Simulation summary

SevenNet-l3i5 (machine-learned potential) run on In3NP2 (Immm) finished: unit cell volume = 223.4 Å³, number of formula units Z = 2
r²SCAN run on Cs2AuCuTe2 (C2/m) finished: unit cell volume (Z = 2) = 524.5 Å³
GGA-PBEsol run on Te (P3121) (remark: doubtful: it relaxed to a cell whose proportions differ from the given one's by over 8%) finished: volume of the conventional unit cell = 96.27 Å³, number of atoms in the cell = 3
GGA-PBEsol run on CaZn2Al2Se6 (P1) finished: unit cell volume (Z = 1) = 281.4 Å³, volume per atom = 25.58 Å³
N12 run on ScIrAl (P-62m) finished: unit cell volume (Z = 3) = 149.8 Å³
r²SCAN+U+rVV10 run on NpTiI6 (P-31m) finished: conventional cell volume (8 atoms) = 332.9 Å³, volume per atom = 41.61 Å³
MS2 run on W3Rh (Fm-3m) finished: conventional cell volume (Z = 4) = 244.5 Å³, volume per atom = 15.28 Å³
rMS-RPBEl run on LaNiSn (P63/mmc) finished: volume of the unit cell = 143.1 Å³, number of atoms in the cell = 6
GGA-PBEsol run on VNi2Zn (P4/mmm) finished: volume of the unit cell = 45.83 Å³, number of atoms in the cell = 4
GGA-PBEsol run on CaAlBSnO6 (R3) finished: cell volume (hexagonal axes, 30 atoms) = 354.3 Å³
r²SCAN run on TiNbSn2 (P2/m) finished: conventional cell volume = 881.8 Å³, number of formula units Z = 11
GGA-PBE run on Sn4TaGe3 (P3m1) finished: conventional cell volume = 243.6 Å³, number of formula units Z = 1, volume per atom = 30.45 Å³
r²SCAN run on InGa2N3 (P3m1) finished: conventional cell volume = 76.43 Å³, number of atoms in the cell = 6
r²SCAN run on Ca5Au6Si4 (Cm) finished: volume of the conventional unit cell = 1232 Å³, number of formula units Z = 4, volume per atom = 20.54 Å³
r²SCAN run on W7Mo (P-4m2) finished: volume of the conventional unit cell = 129.4 Å³, number of formula units Z = 1
GGA-PBEsol run on SrPdFeSb2 (F222) finished: unit-cell volume = 450.1 Å³, number of atoms in the cell = 20